DFT results

tetragonal RuIrCaGe2 (space group I-4m2, No. 119); PBEsol; volume: 17.7 Å³/atom
rhombohedral ZnHf2N (space group R-3m, No. 166); PBEsol; lowest optical phonon at the zone centre (negative if imaginary): 115.8 cm⁻¹
monoclinic Ag7Pt3 (space group C2/m, No. 12); r2SCAN; states at the Fermi level per eV per atom of its element (Pt 5d): 0.38; states at the Fermi level per eV per atom of its element (Ag 4d): 0.064
CaPt4B (space group P6/mmm); r2SCAN; states at the Fermi level per eV per atom of its element (Ca 3d): 0.11; states at the Fermi level per eV per atom of its element (Pt 5d): 0.48; states at the Fermi level per eV per atom of its element (B 2p): 0.19
tetragonal Th2CuAgN2S2 (space group P-4m2, No. 115); HSE06; calculated band gap: 2.08 eV
cubic SnCu6O8 (space group Fm-3m, No. 225); r2SCAN+U; field gradient Vzz (Cu): -2.83 ×10²¹ V/m²; field gradient's asymmetry (Cu): 0.52; quadrupole coupling size (Cu): 15.0 MHz; highest NQR line (Cu): 7.85 MHz; field gradient Vzz (Sn): 0.058 ×10²¹ V/m²; field gradient's asymmetry (Sn): 0.00
tetragonal TaRh2Ge (space group I4/mmm, No. 139); r2SCAN; permittivity at 633 nm (ε1): 9.6; permittivity at 633 nm (ε2): 24
monoclinic Ti8C2N (space group C2/m, No. 12); r2SCAN with the coupling to phonons; Sommerfeld coefficient γ in r2SCAN: 22.99 mJ/(mol K²)